* BaGaN (P4/nmm): r2SCAN+rVV10 unit cell volume (6 atoms) 129.4 Å³
* C6H3I3 (P212121): rev-vdW-DF2 unit cell volume (Z = 4) 900.7 Å³